Simulation summary

TPSS predicts that Mg3Pt2Ga4 (C2/m) has a density of states within about 0.2 eV of the Fermi energy of 0.271 states/eV per atom. AM05+SOC predicts that NiMgO2 (I41/amd, tetragonal) (+2% equibiaxial strain in (001)) (remark: not the ground state) has a density of states within about 0.2 eV of the Fermi energy of 0.472 states/eV per atom, a maximum local spin moment of 1.256 μ_B and a largest orbital moment magnitude on any atom of 0.136 μ_B. DFT-PBEsol gives PbRhCe (P-62m, hexagonal) a density of states within about 0.2 eV of the Fermi energy of 2.654 states/eV per atom, a near-E_F spin polarization of 33.30 % and a maximum local spin moment of 0.139 μ_B. DFT-r2SCAN predicts that a sheet of CoSe (bilayer, parallel stacking, Se above a hollow site) has a density of states within about 0.2 eV of the Fermi energy of 0.852 states/eV per atom. DFT-PBEsol predicts that the (010) surface of IrCo5Al6 (Cmmm) (6.1 Å film) has a density of states within about 0.2 eV of the Fermi energy of 0.864 states/eV per atom. DFT-PBEsol gives the Ta2TiTe4(110) surface (C2/m, monoclinic) (film thickness 6.9 Å) a density of states within about 0.2 eV of the Fermi energy of 0.677 states/eV per atom, a near-E_F spin polarization of 14.82 % and a maximum local spin moment of 0.720 μ_B. r²SCAN+SOC predicts that Al3ReZr3Si2 (P-62m, hexagonal) ([0001] axis strained uniaxially by +3%) has a density of states within about 0.2 eV of the Fermi energy of 0.508 states/eV per atom. DFT-PBEsol gives PdRh (P-3m1, trigonal) a density of states within about 0.2 eV of the Fermi energy of 1.882 states/eV per atom, an average Fermi velocity of 2.693 10⁵ m/s, a ħω_p (directional average) of 6.352 eV, a bare in-plane plasma frequency ω_p,ab of 6.407 eV, a free-carrier plasma energy in the c direction of 6.242 eV and a (ρλ)_avg over directions of 5.126 10⁻¹⁶ Ω m². DFT (LDA) gives Hg3S2Se (Immm, orthorhombic) (in the Cd3S2Se lattice) a density of states within about 0.2 eV of the Fermi energy of 0.410 states/eV per atom. HSE06+D3(BJ) gives Sc2Sb2S3Te3 (R-3m) a density of states within about 0.2 eV of the Fermi energy of 0.249 states/eV per atom. DFT-PBEsol predicts that the AlCuNi(010) surface (Cmcm, orthorhombic) (film thickness 5.9 Å) (remark: doubtful) has a density of states within about 0.2 eV of the Fermi energy of 0.520 states/eV per atom. DFT-PBEsol predicts that Al4CuCo (R-3m, rhombohedral) (in the PtCuAl4 lattice) has a density of states within about 0.2 eV of the Fermi energy of 0.506 states/eV per atom, a ħω_p (directional average) of 6.038 eV, a bare in-plane plasma frequency ω_p,ab of 6.374 eV, a free-carrier plasma energy in the c direction of 5.302 eV, a (ρλ)_avg over directions of 9.774 10⁻¹⁶ Ω m² and a basal-plane resistivity scaling figure of merit (ρ_0λ) of 8.997 10⁻¹⁶ Ω m². DFT-r2SCAN gives Bi2Ni3Te2 (C2/m, monoclinic) a density of states within about 0.2 eV of the Fermi energy of 0.591 states/eV per atom. DFT-PBEsol predicts that the (001) surface of Au2Cu (I4/mmm) (11.4 Å film) (remark: doubtful) has a density of states within about 0.2 eV of the Fermi energy of 0.264 states/eV per atom. DFT-PBEsol predicts that Cd3Nb (Pm-3m, cubic) has a density of states within about 0.2 eV of the Fermi energy of 0.423 states/eV per atom and an average Fermi velocity of 4.760 10⁵ m/s. HSE12 predicts that L10 AuCu (P4/mmm) has a density of states within about 0.2 eV of the Fermi energy of 0.174 states/eV per atom. DFT-PBEsol predicts that Mn3Co4Zn (R-3m) has a density of states within about 0.2 eV of the Fermi energy of 0.785 states/eV per atom, a near-E_F spin polarization of 74.81 %, an isotropic shear modulus μ (Hill approximation) of 99.33 GPa, an E_Hill of 260.1 GPa, a second-order elastic constant C11 of 405.8 GPa and a second-order elastic constant C12 of 159.9 GPa. DFT-PBEsol predicts that the NiMnSrAs2(100) surface (I-4m2, tetragonal) (film thickness 4.0 Å) has a density of states within about 0.2 eV of the Fermi energy of 0.225 states/eV per atom, a near-E_F spin polarization of 75.66 % and a maximum local spin moment of 3.194 μ_B. DFT-HSE06 predicts that the (10-11) surface of SnSb3 (R-3m) (12.3 Å film) (remark: doubtful) has a density of states within about 0.2 eV of the Fermi energy of 0.287 states/eV per atom. DFT (LDA) gives BaAuIn2Ge (I4mm) a density of states within about 0.2 eV of the Fermi energy of 0.328 states/eV per atom, an isotropic shear modulus μ (Hill approximation) of 27.47 GPa, an E_Hill of 72.25 GPa, a second-order elastic constant C11 of 85.17 GPa, a second-order elastic constant C12 of 49.67 GPa and a second-order elastic constant C13 of 54.50 GPa. r²SCAN+SOC gives SrLaAg2P2 (P-3m1) a density of states within about 0.2 eV of the Fermi energy of 0.341 states/eV per atom. DFT-HSE06 predicts that Ni4Pt4RuFe (P4mm, tetragonal) has a density of states within about 0.2 eV of the Fermi energy of 0.406 states/eV per atom, a near-E_F spin polarization of -16.11 % and a maximum local spin moment of 3.420 μ_B. DFT-PBEsol predicts that GaCe (R-3m, rhombohedral) (remark: doubtful) has a density of states within about 0.2 eV of the Fermi energy of 1.443 states/eV per atom and a total-energy difference E − E_Cmcm of 127.0 meV/atom. DFT-PBEsol gives Ru6Sc2C (Fm-3m, cubic) a density of states within about 0.2 eV of the Fermi energy of 1.411 states/eV per atom. DFT-HSE06 gives the (010) surface of Sc5ZrN6 (C2/m) (9.5 Å film) a density of states within about 0.2 eV of the Fermi energy of 0.164 states/eV per atom. DFT-PBEsol gives Hf2PdN (Cmcm) (+1% uniaxial strain along [100]) a density of states within about 0.2 eV of the Fermi energy of 0.640 states/eV per atom, a strain energy per atom of 1.045 meV/atom and a longitudinal stress in uniaxial tension (+) or compression (−) of 2.147 GPa. DFT (LDA) predicts that AlB3P2As2 (P3m1) (-2% biaxial strain in the (0001) plane) has a density of states within about 0.2 eV of the Fermi energy of 0.275 states/eV per atom, a strain energy per atom of 7.282 meV/atom and an average of the two in-plane principal stresses (tension taken as positive) of -3.627 GPa.